| Formula | Space group | Case | Functional | Result |
|---|---|---|---|---|
| monoclinic Sr₂Cu₂S₃ | C2/m, #12 | (001)-oriented surface, S-terminated, with Cu beneath, from the bulk band edges | HSE06 | surface ionization energy 4.7 eV |
| orthorhombic Rb₂PtAs₂ | Cmcm, #63 | - | r2SCAN+rVV10 shifted to the HSE06 gap | theoretical offset of the absorption onset above the band gap 0.72 eV; direct absorption edge (α = 10 μm⁻¹) 2.01 eV; optical absorption coefficient for vertical transitions at a wavelength of 589 nm 13 per μm; maximum theoretical PV efficiency for a 0.5-micrometer-thick absorber (direct absorption only) 17.2 % |
| tetragonal FeIr₃ | P4/mmm, #123 | - | r2SCAN | V_zz at the Fe nucleus -1.46 ×10²¹ V/m²; η of the EFG at Fe 0.00 |
| monoclinic Cd₂HgZnSe₄ | Cm, #8 | (001) plane strained biaxially by +1.6%, remaining dimensions unchanged | B3PW91 | theoretical E_g^dir 1.272 eV |